First-principles data

YHfIr2Al (space group I-4m2, no. 119), in the unit cell of YTiIr2Al by HSE06 hybrid DFT → lowest q = 0 optical phonon frequency ν_opt (minus sign if imaginary) 105.0 1/cm
α-GeTe, strained +1.5% in shear between [0001] and [1-100] by DFT (PBEsol) → lowest q = 0 optical phonon frequency ν_opt (minus sign if imaginary) 71.60 1/cm
Y2Zr2O7 (space group C2/m, no. 12) by HSE06 hybrid DFT → calculated electronic band gap 5.98 eV
K2BaPuF8 (space group I-4m2) by r2SCAN meta-GGA → E_hull 6 meV/atom, cohesive energy per atom 4.91 eV atom⁻¹, ρ_calc 4.85 g/cc, formation energy E_f calculated with spin–orbit coupling (SOC) -3.736 eV atom⁻¹
Si3CGe2 (space group I-4m2, no. 119), -2.4% [110] uniaxial strain by DFT-LDA → atomic volume 16.3 Å³/atom
VCrPd (space group P4/nmm, no. 129) by r2SCAN meta-GGA → V 3d partial density of states at the Fermi level per eV per V atom 0.89, Cr 3d partial density of states at the Fermi level per eV per Cr atom 0.21, Pd 4d partial density of states at the Fermi level per eV per Pd atom 0.23
Cs2AgPbBr6 (space group I4/m) by vdW-DF3-opt1 → electronic density of states near the Fermi level (within about 0.4 eV) 0.181 states/eV per atom
CuAu-ordered CuAlSe2 by r2SCAN+rVV10 → size of the Al NMR quadrupolar coupling C_Q 1.16 MHz, highest zero-field quadrupole resonance frequency of the Al nuclei 0.348 MHz, electric field gradient V_zz at Se -7.39 ×10²¹ V/m², (V_xx − V_yy)/V_zz at the Se site 0.03
MgFeGaO4 (space group Imma, no. 74) by r2SCAN+U → occupation n_3d per Fe atom 5.6, VBM-referenced center of mass of the occupied Fe 3d partial DOS -5.89 eV, occupation n_4s per Ga atom 0.5, VBM-referenced center of mass of the occupied Ga 4s partial DOS -5.92 eV, occupation n_4p per Ga atom 0.7, VBM-referenced center of mass of the occupied Ga 4p partial DOS -4.09 eV
a-TiO2–Nb2O5–ZrO2–SiO2 (34.7 mol% TiO2, 15.6 mol% Nb2O5, 27.7 mol% ZrO2, 22 mol% SiO2) by r2SCAN+rVV10 (remark: a learned potential made the glass) → high-frequency dielectric constant ε_∞ 4.43, ε(0) 19.8
NaTeO2Cl (space group P21/m) by r2SCAN meta-GGA → electric field gradient V_zz at Cl -2.48 ×10²¹ V/m², (V_xx − V_yy)/V_zz at the Cl site 0.29, size of the Cl NMR quadrupolar coupling C_Q 4.90 MHz, highest zero-field quadrupole resonance frequency of the Cl nuclei 2.49 MHz
Rb2AgCaBr6 (space group P4/mmm, no. 123) by r2SCAN+rVV10 → net magnetization 0.00 μ_B/atom
ZnTa2O6 (space group C2/m) by DFT-LDA (remark: doubtful: it includes the strain energy of another functional's geometry) → formation energy per atom -2.80 eV atom⁻¹
Sr2ZnN2(110) (I4/mmm)/CdSe(11-20) (P6_3mc) by r2SCAN+rVV10 → W_sep 0.84 J/m², shortest film–substrate distance 2.30 Å, interfacial dipole shift -2.09 eV
BiCuHfS4 (space group Imma) by r2SCAN meta-GGA → atomic volume 22.1 Å³/atom
crystalline Nb3Mo on amorphous HfSiO4 with 7 O/nm² between them by r2SCAN with HSE06 band edges (remark: a learned potential made the glass; doubtful) → hole barrier height 4.231 eV
ScNi4P3 (space group P4/mmm, no. 123) by r2SCAN meta-GGA → shortest P–P distance 2.20 Å, shortest Ni–P bond length 2.21 Å, shortest Sc–P bond length 2.85 Å
ordered LaIn2.5Ga0.5 (space group Amm2, no. 38) by r2SCAN meta-GGA → occupation n_5p per In atom 1.9, DOS-weighted average of E − E_F over occupied In 5p states -2.78 eV, occupation n_4s per Ga atom 1.2, DOS-weighted average of E − E_F over occupied Ga 4s states -5.63 eV, occupation n_4p per Ga atom 1.9, DOS-weighted average of E − E_F over occupied Ga 4p states -2.57 eV
Zn2CdHgS3Se (space group Amm2) by MACE-MPA-0 (machine-learned potential) → transverse wave speed c_T in a polycrystalline solid 1.997 km/s, elastic Debye temperature θ_D 230.7 K
Ba2GaTaO6 (space group Fm-3m, no. 225) by HSE06 hybrid DFT → lowest q = 0 optical phonon frequency ν_opt (minus sign if imaginary) 128.8 1/cm
LaMoO4 (space group P4/nbm, no. 125) by r2SCAN+U → occupation n_2p per O atom 4.8, VBM-referenced center of mass of the occupied O 2p partial DOS -4.34 eV
YTaO4 (space group P2_1, no. 4) by DFT (PBEsol) → bulk modulus B 168 GPa
Ca5Cu2Sn (space group I4/mcm, no. 140) by r2SCAN meta-GGA → avg. Bader charge (Ca) 1.28 e, avg. Bader charge (Cu) -1.80 e, avg. Bader charge (Sn) -2.79 e
KCr3S3 (space group P63/m) by r2SCAN meta-GGA → shortest Cr–S bond length 2.41 Å, shortest K–S bond length 3.40 Å
L12 CrPt3 (space group Pm-3m, no. 221) by LDA+SOC → electronic density of states near the Fermi level (within about 0.2 eV) 1.212 states/eV per atom, mean Fermi velocity ⟨v_F⟩ 2.495 10⁵ m/s, highest spin moment of any atom 2.516 Bohr magnetons [experimental value: ordered moment 2.22 μB (for Cr, 300 K, ordered alloy)]
VSnSe3Te (space group Cm, no. 8), in the unit cell of VPtSe3Te by PBEsol+DMFT → highest long-lived on-site d-electron moment in the paramagnetic (PM) phase 1.571 Bohr magnetons, instantaneous d-shell moment (maximum over sites) 2.274 Bohr magnetons, quasiparticle mass enhancement 2.412
Sr2TiWO6 (space group P-1) by r2SCAN+U → second-order elastic constant C45 9.0 GPa, second-order elastic constant C46 9.7 GPa, second-order elastic constant C56 10.9 GPa
Ce(CO3)2 (space group I-42d, no. 122) by r2SCAN meta-GGA → formation energy per atom -2.15 eV atom⁻¹
TiSi2(010) (Cmcm) contact on ZnP2(001) (P4_32_12) by r2SCAN+rVV10 with HSE06 band edges (remark: this method failed a lab check: a barrier's change between two metals on one substrate) → electron barrier height 1.08 eV, hole barrier height 1.04 eV
Rb2AgVS4 (space group Fddd, no. 70) by B3LYP → formation energy per atom -1.17 eV atom⁻¹
Ba3Al3P5 (space group R-3c, no. 167) by r2SCAN+rVV10 → shortest Al–P bond length 2.32 Å, shortest Ba–P bond length 3.15 Å
Fe6CoPd12 (space group R-3, no. 148) by r2SCAN meta-GGA → shortest Fe–Pd bond length 2.63 Å, shortest Co–Pd bond length 2.74 Å